Simulation summary

According to r²SCAN+rVV10 shifted to the HSE06 gap, Fr2KHoCl6 in Fm-3m has an onset of direct absorption at 10 per μm of 6.85 eV, a direct absorption at 589 nm of 0.00 per μm and an efficiency of an ideal solar cell 0.5 μm thick by direct absorption of 0.0 %. At the r²SCAN+rVV10 shifted to the HSE06 gap level, C30H30N6O4 in P-1 shows an onset of direct absorption at 10 per μm of 0.57 eV and an efficiency of an ideal solar cell 0.5 μm thick by direct absorption of 6.3 %. According to r²SCAN shifted to the HSE06 gap, cubic perovskite SrTcO3 has an onset of direct absorption at 10 per μm of 3.36 eV, a direct absorption at 589 nm of 0.00 per μm and an efficiency of an ideal solar cell 0.5 μm thick by direct absorption of 2.6 %. According to r²SCAN shifted to the HSE06 gap, barium hexafluorotitanate in Fm-3m has an onset of direct absorption at 10 per μm of 7.70 eV, a direct absorption at 589 nm of 0.00 per μm and an efficiency of an ideal solar cell 0.5 μm thick by direct absorption of 0.0 %. At the r²SCAN shifted to the HSE06 gap + SOC level, Cs2LiYAt6 in Fm-3m shows an onset of direct absorption at 10 per μm of 3.17 eV, a direct absorption at 589 nm of 0.00 per μm and an efficiency of an ideal solar cell 0.5 μm thick by direct absorption of 5.2 %. According to r²SCAN+rVV10 shifted to the HSE06 gap, Fr2NaAcCl6 in Fm-3m has an onset of direct absorption at 10 per μm of 7.14 eV, a direct absorption at 589 nm of 0.00 per μm and an efficiency of an ideal solar cell 0.5 μm thick by direct absorption of 0.0 %. At the r²SCAN shifted to the HSE06 gap level, pyrochlore lanthanum stannate shows an onset of direct absorption at 10 per μm of 5.53 eV, a direct absorption at 589 nm of 0.00 per μm and an efficiency of an ideal solar cell 0.5 μm thick by direct absorption of 0.0 %. At the r²SCAN+U shifted to the HSE06 gap level, Fe4B6O12S in Cm shows an onset of direct absorption at 10 per μm of 5.03 eV, a direct absorption at 589 nm of 0.00 per μm and an efficiency of an ideal solar cell 0.5 μm thick by direct absorption of 0.8 %. At the r²SCAN+U+rVV10 shifted to the HSE06 gap level, C12H16I3KMnO15 in P1 shows an onset of direct absorption at 10 per μm of 3.57 eV and a direct absorption at 589 nm of 0.00 per μm. At the r²SCAN+U shifted to the HSE06 gap level, Rb2LiUBr6 in Fm-3m shows an onset of direct absorption at 10 per μm of 3.01 eV, a direct absorption at 589 nm of 0.00 per μm and an efficiency of an ideal solar cell 0.5 μm thick by direct absorption of 5.0 %. According to r²SCAN+rVV10 shifted to the HSE06 gap, Rb2LiCmBr6 in Fm-3m has an onset of direct absorption at 10 per μm of 6.26 eV, a direct absorption at 589 nm of 0.00 per μm and an efficiency of an ideal solar cell 0.5 μm thick by direct absorption of 0.0 %.